DFT results

r²SCAN run on Ni₄Zn₃Ga (space group Pmma) finished: L* = 79, CIE a* = 1, CIELAB b* = 11, C* = 11
r²SCAN run on Ag3In (space group P63/mmc) finished: L* = 86, CIE a* = 3, CIELAB b* = 0.00, C* = 3
r²SCAN run on SrPtAuGa₂ (space group P4/nmm) finished: L* = 86, CIE a* = 0.00, CIELAB b* = 1, C* = 1
r²SCAN run on Y2CoPtSi4 (space group Amm2) finished: L* = 73, CIE a* = -3, CIELAB b* = 1, C* = 3
r²SCAN run on CaY₃In₄ (space group R-3m) finished: L* = 82, CIE a* = -1, CIELAB b* = -3, C* = 4
r²SCAN run on Ba2CuIn4Ga3 (space group P-4m2) finished: L* = 81, CIE a* = 2, CIELAB b* = -1, C* = 2
r²SCAN run on Ba₄Ag₃ (space group R-3m) finished: L* = 60, CIE a* = -1, CIELAB b* = -15, C* = 15
r2SCAN+rVV10 run on Y₆AgTe₃Se₂ (space group C2/m) finished: L* = 64, CIE a* = 4, CIELAB b* = 15, C* = 16
r²SCAN run on Hf₂ZrNiPt₂Al₃ (space group Amm2) finished: L* = 79, CIE a* = 0.00, CIELAB b* = 3, C* = 3
r²SCAN run on Y6MgS8 (space group Fm-3m) finished: L* = 53, CIE a* = 27, CIELAB b* = 49, C* = 56
r²SCAN run on TiNb₅ (space group Cmmm) finished: L* = 78, CIE a* = 3, CIELAB b* = -2, C* = 3
r²SCAN run on Mg2Pt3Si2 (space group R3m) finished: L* = 78, CIE a* = -1, CIELAB b* = 17, C* = 17
r²SCAN run on AgAl (space group Pmmn) finished: L* = 89, CIE a* = -1, CIELAB b* = 3, C* = 3
r²SCAN run on Ca3Co8B6 (space group Fmmm) finished: L* = 75, CIE a* = 1, CIELAB b* = 5, C* = 5
r²SCAN run on Mg₃Zr₂NbN₆ (space group C2/m) finished: L* = 54, CIE a* = 1, CIELAB b* = -16, C* = 16
r2SCAN+rVV10 run on AgTe₅ (space group Cm) finished: L* = 77, CIE a* = -1, CIELAB b* = -3, C* = 3
r²SCAN run on Zr₅In₃ (space group Cmmm) finished: L* = 78, CIE a* = -3, CIELAB b* = 2, C* = 4
r²SCAN run on YRh₄Zn₃ (space group P4/mmm) finished: L* = 77, CIE a* = 0.00, CIELAB b* = 2, C* = 2
r²SCAN run on Sr₂Pd₃InSn₄ (space group P-4m2) finished: L* = 76, CIE a* = 3, CIELAB b* = 5, C* = 6
r²SCAN run on Y₃ScSi₂C (space group Immm) finished: L* = 74, CIE a* = 1, CIELAB b* = 6, C* = 6
r²SCAN run on Sc₄AgS₂ (space group Cmcm) finished: L* = 71, CIE a* = 3, CIELAB b* = 7, C* = 8
r²SCAN run on HfTi₂Rh₃ (space group P4/mmm) finished: L* = 76, CIE a* = 1, CIELAB b* = 3, C* = 4
r²SCAN run on Hf6RhZn5 (space group Immm) finished: L* = 79, CIE a* = -1, CIELAB b* = 2, C* = 2
r²SCAN run on Hf₃ZrN (space group Pm-3m) finished: L* = 76, CIE a* = 4, CIELAB b* = 3, C* = 5
r²SCAN run on C15 YFe₂ finished: L* = 81, CIE a* = -1, CIELAB b* = 9, C* = 9
r²SCAN run on Nb₁₄RhIr (space group Cmmm) finished: L* = 84, CIE a* = 0.00, CIELAB b* = 6, C* = 6
r²SCAN run on Ca₇Sn₂GeN₂ (space group Cmmm) finished: L* = 69, CIE a* = 1, CIELAB b* = -1, C* = 2
r²SCAN run on Ca2Au7Ge (space group P-4m2) finished: L* = 80, CIE a* = 4, CIELAB b* = 11, C* = 12
r²SCAN run on Hf₂IrAu₃ (space group P4mm) finished: L* = 74, CIE a* = 1, CIELAB b* = -2, C* = 2
r²SCAN run on La₂Au₄SnGe₃ (space group P-4m2) finished: L* = 78, CIE a* = 0.00, CIELAB b* = 2, C* = 2
r²SCAN run on Rh₄Ge₃As (space group Pm) finished: L* = 77, CIE a* = -2, CIELAB b* = 2, C* = 3
r²SCAN run on CaLaInSn (space group Pmmm) finished: L* = 79, CIE a* = -1, CIELAB b* = 5, C* = 5